Calculated properties

| Compound | Space group | Case | Functional | Remark | Result |
|---|---|---|---|---|---|
| BaNdGaO4 | P212121, #19 | Nd-site vacancy | r²SCAN with HSE06 band edges | - | number of unpaired non-4f electrons (q = -3) 0.00 |
| LaTmO3 | Pnma | Tm on La's site | r²SCAN with HSE06 band edges | further charges may be stable | number of unpaired non-4f electrons (q = +2) 0.00; number of unpaired non-4f electrons (q = +1) 1; number of unpaired non-4f electrons (q = 0) 0.00; number of unpaired non-4f electrons (q = -2) 0.00 |
| Ru3Al2Si3 | P-1, #2 | Dy at the Ru position, site 2i at 0.04 0.29 0.42 | r²SCAN with HSE06 band edges | - | number of unpaired non-4f electrons (q = +1) 0.00; number of unpaired non-4f electrons (q = 0) 1; number of unpaired non-4f electrons (q = -1) 0.00 |
| K4GeSe4 | P-43n | Tb on K's site, site 24i at 0.09 0.35 0.87 | r²SCAN+rVV10 with HSE06 band edges | - | number of unpaired non-4f electrons (q = +2) 0.00; number of unpaired non-4f electrons (q = +1) 1; number of unpaired non-4f electrons (q = 0) 0.00; number of unpaired non-4f electrons (q = -2) 0.00 |
| K2AgSbS4 | Pnn2, #34 | Sm at the Ag position, site 2a at 0 0 0.51 | r²SCAN+rVV10 with HSE06 band edges | further charges may be stable | number of unpaired non-4f electrons (q = +2) 0.00; number of unpaired non-4f electrons (q = +1) 1; number of unpaired non-4f electrons (q = 0) 0.00 |
| Sr2InNbO6 | P21/c, #14 | Dy at the Sr position | r²SCAN with HSE06 band edges | further charges may be stable | number of unpaired non-4f electrons (q = +1) 0.00; number of unpaired non-4f electrons (q = 0) 1; number of unpaired non-4f electrons (q = -3) 0.00 |